Q: What does r2SCAN+rVV10 give for Sn2Sb2Te5 (P-3m1)?
A: The mean atomic volume is 32.6 Å^3/atom.

Q: What does r2SCAN+rVV10 give for monoclinic C13H7F4N (P21)?
A: The mean atomic volume is 10.0 Å^3/atom.